DFT-LDA predicts that BeK2O2 (I4/mmm, #139) has a conventional cell volume (Z = 2) of 167.9 Å³ and a volume per atom of 16.79 Å³.
DFT (PBEsol) gives Ru3Hf2Zr (P4/mmm, #123) a unit-cell volume (Z = 1) of 99.85 Å³.
MS2 predicts that Li2GeTe3 (Imm2) has a cell volume V of 359.5 Å³, a number of atoms in the cell of 12 and a volume per atom of 29.96 Å³.
vdW-DF predicts that LiScSn2O6 (R3) has a volume of the conventional unit cell (hexagonal axes) of 372.3 Å³ and a number of atoms in the cell of 30.